Q: What does PBEsol+SOC give for hcp Os (+0.8% biaxial strain in the (0001) plane)?
A: The density of states N(E) averaged over approximately E_F ± 0.2 eV is 0.614 states/eV per atom and the Fermi-surface average of v_F is 7.445 10⁵ m/s.

Task: estimate the HSE06 result for Mg2H3(BH4) (space group C2).
Answer: heat of formation -0.19 eV atom⁻¹

Task: estimate the r²SCAN result for RaSrTi2O6 (space group Cmc21).
Answer: heat of formation -3.32 eV atom⁻¹

Q: What does PBEsol+DMFT at 600 K give for Gd2MnFeC4 (space group Pmm2) (double counting: following, kelvin: 600)?
A: The spectral weight on magnetic ions normalised to the total at the poorer edge of the DMFT energy gap, assigned 0 if there is no gap or a broad band sets it is 0.0 %.